Calculated properties

GaAl2BN4 (I-4), -2% biaxial strain in the (001) plane; DD-RSH-CAM; calculated E_gap 5.15 eV
Bi2CdTcO6 (R3); r2SCAN shifted to the HSE06 gap; calculated optical absorption onset relative to Eg 0.25 eV; direct absorption edge (α = 10 μm⁻¹) 3.05 eV; coefficient of direct absorption for 589 nm light 0.00 per μm; photovoltaic efficiency limit of a 0.5 μm film from direct optical transitions 7.4 %
Y5BiP4 (R-3m); DFT-r2SCAN; volume per atom 24.4 A^3/atom
Cs2NaVO4 (P2_1/m); DFT-r2SCAN; second-order elastic constant C11 64.6 GPa; second-order elastic constant C12 12.2 GPa; second-order elastic constant C13 28.7 GPa; second-order elastic constant C22 72.2 GPa; second-order elastic constant C23 21.6 GPa; second-order elastic constant C33 63.5 GPa
GaBN2 (I-42d); DFT-r2SCAN; mass density 5.46 g/cm³; energy relative to the most stable decomposition products 234 meV/atom; cohesive energy of the solid 5.43 eV/atom
Cu3AsO4 (P-43m), (331) surface, ending in CuAs (out of Cu3As) over 2 O and Cu3As; DFT-r2SCAN; work function 4.53 eV
CaAu3Al3 (P21/m); DFT-r2SCAN; number of 5d electrons per gold atom in filled states 9.6; occupied Au 5d band centre relative to EF -5.63 eV; number of 3p electrons per aluminum atom in filled states 2.4; occupied Al 3p band centre relative to EF -4.15 eV
KAuC2N2 (R-3m); HSE06+BSE; binding energy of the lowest zero-momentum exciton 1.692 eV; spectral position of the lowest-energy bright exciton 3.135 eV; n at 589 nm including e–h interaction 1.846; vs measured: KAuC2N2 (R-3): refractive index = 1.6005 (at 589 nm, middle principal value)
MgZnGeO4 (P4_122); DFT-r2SCAN; ordinary refractive index 1.884; refractive index for light polarized along the c axis 1.884
Sc12Ni6Cu (Im-3); DFT-r2SCAN; magnitude of CQ(Ni) 26.7 MHz; highest ν_NQR(Ni) 14.9 MHz; Vzz(Cu) 0.00 ×10²¹ V/m²
PbVO2(SeO3)F (Pbca); LAK; formation energy per atom -1.94 eV/atom
GaBP2 (Pmc2_1); DFT-PBEsol; lowest optical phonon frequency at Γ (imaginary shown as negative) 85.11 cm-1
As2TeSe2 (P2_1/c), light: 638, lifetime: 1, gap: HSE06, bands: semilocal; AMSET (on r2SCAN's bands); electron mobility (μe) of the cell's absorber 45.0 cm² V⁻¹ s⁻¹; hole drift mobility in the PV cell 70.5 cm² V⁻¹ s⁻¹
RuNiSi (Pnma); DFT (LDA); calculated E_gap 0.00 eV
ramsdellite-type titania; DFT-r2SCAN; ε_elec from r2SCAN 5.73; vs measured: TiO2 (rutile, P42/mnm): electronic permittivity = 7.37 (weighted mean over directions)
Ga5Ge (Cmmm); DFT-r2SCAN; number of 4s electrons per gallium atom in filled states 1.2; occupied Ga 4s band centre relative to EF -5.22 eV; number of 4p electrons per gallium atom in filled states 1.8; occupied Ga 4p band centre relative to EF -4.60 eV; number of 4s electrons per germanium atom in filled states 1.5; occupied Ge 4s band centre relative to EF -7.50 eV
P213 ZrOS(110) on F-43m InSb(110); r2SCAN+rVV10 with HSE06 band edges; hole barrier from ZrOS into InSb -2.22 eV; electron barrier from InSb into ZrOS 1.17 eV
BaSrGdBiO6 (P-1); DFT-HSE06; calculated smallest direct gap 3.78 eV; calculated electronic band gap Eg with SOC included 3.54 eV
cubic ErSb(100)/hexagonal BeO(10-10) junction; r2SCAN+rVV10; minimum distance across the interface d_min 2.35 Å; interfacial dipole shift 0.62 eV
Mo3NiPt2 (P21/m), (010) surface, no spin; DFT-r2SCAN; work function 5.03 eV
Ba2Pd5Sb (I4mm); DFT-r2SCAN; bare intraband plasma frequency ħω_p 2.45 eV; unscreened plasma energy (minimum over polarisation directions) 1.37 eV; lowest bulk plasmon energy 9.37 eV; solar absorptance of an opaque sample 54 %; visible light transmission (VLT) through a 10 nm film 32 %; spectral extent of optical hyperbolicity 0.00 eV
Hf5Te4 (I4/m); DFT-PBEsol; energy below which phonons contribute half of the electrical resistivity at 77 K 10 meV
TaCoGa (P-62m); DFT-r2SCAN; CIE 1976 lightness 79; color coordinate a* 0.00; color parameter b* 1; chroma C* 1
PtGaO4 (I4_1md), 600 K; DFT-r2SCAN; phonon frequency below which 50% of the heat is carried 83 cm-1; phonon frequency below which 90% of the heat is carried 189 cm-1